Simulation summary

r2SCAN+rVV10 predicts that Fr2HfS3 (Cmcm, orthorhombic) has a conventional cell volume (Z = 4) of 816.5 Å³.
SG4 predicts that Al4As3Sb (P3m1, trigonal) has a conventional cell volume of 193.8 Å³, a number of formula units Z of 1 and a volume per atom of 24.23 Å³.
r2SCAN meta-GGA predicts that SrCa5Ge2O2 (I4/mmm, tetragonal) has a conventional cell volume of 432.7 Å³ and a number of formula units Z of 2.
r2SCAN meta-GGA predicts that KGaTe2 (I-42d) has a conventional cell volume of 582.6 Å³ and a number of atoms in the cell of 16.
r2SCAN meta-GGA predicts that Rb2TlSn3F9 (Pm, monoclinic) has a conventional cell volume of 327.4 Å³ and a number of formula units Z of 1.
TM predicts that Al4PAsSb2 (Amm2, orthorhombic) has a conventional cell volume of 399.4 Å³, a number of formula units Z of 2 and a volume per atom of 24.97 Å³.
PBE+D3(BJ) gives 3R-MoSSe (R3m) a conventional cell volume (hexagonal axes, Z = 3) of 164.8 Å³ and a volume per atom of 18.31 Å³.
r2SCAN meta-GGA predicts that K2NbCl2Br4 (C2/m, monoclinic) has a conventional cell volume of 544.7 Å³ and a number of formula units Z of 2.